Computed values

| formula | symmetry | theory | result |
|---|---|---|---|
| MnAlPb | P4/nmm | DFT (PBEsol) | cell volume V (6 atoms) 108.8 Å³ |
| La2Ga2TeSe3 | Pm | PET-OMat-S (machine-learned potential) | cell volume V (8 atoms) 210.1 Å³ |
| NaCuS | Pnma | HSEsol | unit cell volume 242.8 Å³; number of atoms in the cell 12; volume per atom 20.23 Å³ |
| Yb2PI | R-3m | r²SCAN+rVV10 | unit cell volume (hexagonal axes) 322.6 Å³; number of formula units Z 3 |
| AgCuSn | I4/mmm | DFT (PBEsol) | cell volume V (Z = 4) 214.0 Å³ |
| MgVO3 | P-1 | r²SCAN+U | cell volume 100.0 Å³; number of atoms in the cell 10; volume per atom 10.00 Å³ |
| CrRu5Al4 | P4/mmm | DFT (PBEsol) | conventional cell volume (Z = 1) 130.4 Å³; volume per atom 13.04 Å³ |
| GaScN2 | P-4m2 | DFT (PBEsol) | volume of the unit cell 51.14 Å³; number of formula units Z 1 |
| Na4C4PN3 | Fmm2 | r2SCAN meta-GGA | conventional cell volume (Z = 4) 855.3 Å³ |
| PaSnSb | P4/nmm | r²SCAN+rVV10 | unit cell volume 160.6 Å³; number of atoms in the cell 6 |
| KScTi2O6 | I-42m | DFT (PBE) | conventional cell volume 225.2 Å³; number of atoms in the cell 20 |
| SnTa2S4Se2 | C2/m | BEEF-vdW | cell volume V 433.2 Å³; number of atoms in the cell 18; volume per atom 24.07 Å³ |
| TlIn2O3(OH)3 | Pmn2_1 | HSE06+D3 | volume of the unit cell (Z = 2) 243.8 Å³ |
| Zn2HfGeO6 | Pbca | r2SCAN meta-GGA | volume of the unit cell (Z = 8) 1014 Å³; volume per atom 12.68 Å³ |
| U2N2Te | I4/mmm | r2SCAN meta-GGA | conventional cell volume (Z = 2) 194.9 Å³ |
| Ni4AgCuSb2 | P4/mmm | DFT-LDA | volume of the conventional unit cell 106.9 Å³; number of atoms in the cell 8 |
| AuCu3-type YPt3 | - | r²SCAN+rVV10 | unit cell volume (4 atoms) 67.84 Å³ |
| anti-K2NiF4-type Ca4Bi2O | - | r²SCAN+rVV10 | unit cell volume (Z = 2) 365.0 Å³; volume per atom 26.07 Å³ |
| Ge5SSe2Te2 | Cm | DFT (PBEsol) | unit cell volume 462.5 Å³; number of formula units Z 2; volume per atom 23.12 Å³ |
| Ba2IrO4 | I4/mmm | SevenNet-0 (machine-learned potential) | unit cell volume 223.0 Å³; number of formula units Z 2 |
| Sr3Ag2As3 | C2/c | r2SCAN meta-GGA | volume of the conventional unit cell 862.4 Å³; number of formula units Z 4 |
| Mo5V | C2/m | r2SCAN meta-GGA | unit-cell volume 183.3 Å³; number of atoms in the cell 12; volume per atom 15.28 Å³ |
| MoTi2NbN4 | R3m | SevenNet-0 (machine-learned potential) | unit cell volume (hexagonal axes) 244.3 Å³; number of atoms in the cell 24; volume per atom 10.18 Å³ |
| R8 Si | R-3 | WC | cell volume V (hexagonal axes, 24 atoms) 428.4 Å³ |
| Ca2HgO3 | Immm | DFT-LDA | volume of the unit cell (Z = 2) 158.4 Å³ |
| In2AlP2As | I-4m2 | DFT (PBEsol) | unit cell volume 293.3 Å³; number of atoms in the cell 12 |
| ZnNiSb2O5 | P-1 | r²SCAN+U+rVV10 | unit cell volume (Z = 8) 1002 Å³; volume per atom 13.91 Å³ |
| Ra8HfZr7O24 | I4/mmm | r2SCAN meta-GGA | unit cell volume 1221 Å³; number of formula units Z 2 |
| La6BiSe5 | C2/m | PET-OMAD-S (machine-learned potential) | cell volume V 687.1 Å³; number of formula units Z 2 |
| V5Ru2Fe | I4/mmm | DFT (PBEsol) | unit cell volume (Z = 2) 200.1 Å³ |
| 3R-CuCrO2 | - | r²SCAN+U | cell volume V (hexagonal axes, Z = 3) 131.2 Å³ |
| CuSc6Br10 | P-1 | r²SCAN+rVV10 | unit-cell volume 440.1 Å³; number of atoms in the cell 17 |